{"formula": "Pb₂MnO₄", "sg": "P4̄2₁c", "xc": "r2SCANh", "conventional cell volume [Å³]": 845.6, "number of atoms in the cell": 56}
{"formula": "ordered CaHgSi₀.₅Ge₀.₅", "sg": "P6̄m2", "xc": "r2SCAN", "unit cell volume [Å³]": 144.0, "number of atoms in the cell": 6}
{"formula": "TaPt₃", "sg": "Pm3̄m", "xc": "rev-vdW-DF2", "unit-cell volume (4 atoms) [Å³]": 63.00}
{"formula": "NaBaCe2(CO3)4F", "sg": "P63/mmc", "xc": "r2SCAN+U", "cell volume V (42 atoms) [Å³]": 516.2}
{"formula": "BaSrGe2S6", "sg": "P-6m2", "xc": "PBE", "unit cell volume [Å³]": 235.7, "number of atoms in the cell": 10, "volume per atom [Å³]": 23.57}
{"formula": "CaCdFe₂Ge₄O₁₂", "sg": "C2", "xc": "PBEsol", "unit cell volume (Z = 2) [Å³]": 474.3}
{"formula": "PdPt₃Te₇Se", "sg": "P1", "xc": "r2SCAN", "volume of the unit cell [Å³]": 287.2, "number of atoms in the cell": 12}
{"formula": "BiTe2Cl4", "sg": "P-1", "xc": "LDA", "remark": "doubtful: it relaxed to a cell whose proportions differ from the given one's by over 8%", "volume of the unit cell [Å³]": 415.8, "number of atoms in the cell": 14}
{"formula": "RuAsSe", "sg": "P2₁/c", "xc": "PET-OMat-S (machine-learned potential)", "conventional cell volume (12 atoms) [Å³]": 215.8}
{"formula": "Sr₂AuN", "sg": "R3m", "xc": "r2SCAN", "unit cell volume (hexagonal axes) [Å³]": 291.0, "number of atoms in the cell": 12}
{"formula": "Ag₂HfI₆", "sg": "R3̄", "xc": "rVV10", "unit cell volume (hexagonal axes, Z = 3) [Å³]": 955.4}
{"formula": "HfSi₂N₄", "sg": "Pm", "xc": "PBE", "volume of the conventional unit cell (14 atoms) [Å³]": 172.9, "volume per atom [Å³]": 12.35}